DFT results

1. Se3Ta (P2_1/m, #11), n-type conduction: r2SCAN+SOC (remark: The undoped crystal's own electrons and holes change the coefficient by 10 μV/K or more up to 10²⁰ per cm³ at 300 K, up to 10²⁰ at 600 K and up to 10²¹ at 900 K, and the second set's often at heavier doping and lower temperature too. Those values, of which some even have their sign reversed, hang on the overlap, and on giving electrons and holes the same relaxation time. r2SCAN can close a real gap. HSE06 gives these bands no gap) absolute Seebeck coefficient S(T = 900 K) at doping level N = 1e+18 cm⁻³ 15 uV/K, absolute Seebeck coefficient S(T = 900 K) at doping level N = 1e+19 cm⁻³ 14 uV/K, absolute Seebeck coefficient S(T = 900 K) at doping level N = 1e+20 cm⁻³ 7 uV/K, absolute Seebeck coefficient S(T = 900 K) at doping level N = 1e+21 cm⁻³ -31 uV/K
2. Mg2MnO8P2 (P2_1/c, #14), for T = 300 K: r2SCAN+U median mean free path (MFP) of heat-conducting phonons 26 nm, median vg (heat carriers) 3.4 km/s, median τph (heat carriers) 7.3 ps
3. AlBaH6Na (P2_1/c, #14): r²SCAN density 2.75 g/cm³, decomposition energy (negative if stable) 3 meV atom⁻¹, cohesive energy Ec 2.71 eV/atom
4. Ba2Br2FH (P-4m2, #115): PET-MAD-S 1.6+D3(BJ) (machine-learned potential) atomic volume 25.0 A^3/atom